Calculated properties

Formula  Space group  Functional  Remark  Result
Ag2PdPtS4  Pbam  DFT-HSE06  -  cell volume V (Z = 2) 312.0 Å³; volume per atom 19.50 Å³
Li2TlGaTe4  I-4  PBEsol+D3(BJ)  -  cell volume V 476.6 Å³; number of formula units Z 2; volume per atom 29.78 Å³
CoAuCu  P3m1  EAM (force field)  -  cell volume V (Z = 1) 40.81 Å³
Ti3Fe3CoAl  R3m  DFT-r2SCAN  -  cell volume V (hexagonal axes, Z = 3) 296.4 Å³; volume per atom 12.35 Å³
carborundum (SiC)  P-6m2  DFT-PBEsol  -  cell volume V (2 atoms) 17.91 Å³
hcp cobalt metal  -  DFT-PBEsol  -  cell volume V 20.64 Å³; number of atoms in the cell 2; volume per atom 10.32 Å³
Rb2HgTe  Fm-3m  rMS-RPBEl  -  cell volume V (Z = 4) 723.7 Å³
C12H6N2O9Re2  P-1  r2SCAN+rVV10  -  cell volume V (62 atoms) 796.1 Å³; volume per atom 12.84 Å³
lithium metagallate (LiGaO2)  P63/mmc  DFT-PBE  -  cell volume V 89.14 Å³; number of formula units Z 2; volume per atom 11.14 Å³
SnGeSi2O8  P3  DFT-r2SCAN  -  cell volume V 217.7 Å³; number of atoms in the cell 12
HfPd2In  P4/mmm  MACE-MPA-0 (machine-learned potential)  -  cell volume V (Z = 1) 74.18 Å³
Zr2Mn3P3  Ama2  DFT-PBE  -  cell volume V (Z = 4) 525.4 Å³
SiGe  P63/mmc  GFN1-xTB (tight binding)  -  cell volume V 74.33 Å³; number of formula units Z 2
SnZrCl6  R-3  PET-OMAD-S (machine-learned potential)  -  cell volume V (hexagonal axes) 655.1 Å³; number of formula units Z 3
Mn6Be7  I4/mmm  DFT-r2SCAN  -  cell volume V (26 atoms) 260.3 Å³; volume per atom 10.01 Å³
C5H14AsF3O2P2  P-1  r2SCAN+rVV10  -  cell volume V 507.1 Å³; number of formula units Z 2
Pt2In2Pb  P63/mmc  DFT-r2SCAN  -  cell volume V 221.5 Å³; number of atoms in the cell 10
WMoSe4  P-3m1  r2SCAN+rVV10  -  cell volume V 247.9 Å³; number of formula units Z 2; volume per atom 20.66 Å³
Mg2ZnO3  Immm  rigid-ion Morse (force field)  doubtful: it relaxed to a cell whose proportions differ from the given one's by over 8%  cell volume V 125.5 Å³; number of formula units Z 2; volume per atom 10.46 Å³
RbNaNb2O6  P4mm  DFT-PBEsol  -  cell volume V 128.7 Å³; number of formula units Z 1
LiMg2AlS4  Pmn21  DFT-r2SCAN  -  cell volume V (16 atoms) 341.4 Å³
LiYGa4  P-6m2  DFT-r2SCAN  -  cell volume V 110.5 Å³; number of formula units Z 1
WTiC2  P-6m2  SevenNet-0 (machine-learned potential)  -  cell volume V (4 atoms) 48.96 Å³; volume per atom 12.24 Å³
MgHfCo4  F-43m  DFT-r2SCAN  -  cell volume V 318.5 Å³; number of atoms in the cell 24
CdHg4S2Se3  Imm2  mBEEF  -  cell volume V (20 atoms) 563.1 Å³; volume per atom 28.15 Å³
HfGeO4  I-4m2  PBE+U  -  cell volume V 154.8 Å³; number of formula units Z 2; volume per atom 12.90 Å³
TiV4Pt3  Cmmm  DFT-r2SCAN  -  cell volume V 229.9 Å³; number of atoms in the cell 16
YSc4N5  Immm  PET-OMAD-S+D3(BJ) (machine-learned potential)  -  cell volume V 230.0 Å³; number of atoms in the cell 20
TiMo2Cu  P4mm  DFT-PBEsol  -  cell volume V 58.00 Å³; number of atoms in the cell 4
YMn3Al4O12  Im-3  r2SCAN+U  -  cell volume V 369.2 Å³; number of atoms in the cell 40
ScIn2P2As  P-6m2  DFT (LDA)  -  cell volume V 157.9 Å³; number of atoms in the cell 6
BaCd2P2  P-3m1  PET-OMat-S+D3(BJ) (machine-learned potential)  -  cell volume V 125.6 Å³; number of atoms in the cell 5; volume per atom 25.12 Å³